| Compound | Symmetry | Method | Unit cell volume (6 atoms) [Å³] | Volume per atom [Å³] |
|---|---|---|---|---|
| CaCd2 | I4/mmm | DFT (LDA) | 139.9 | 23.32 |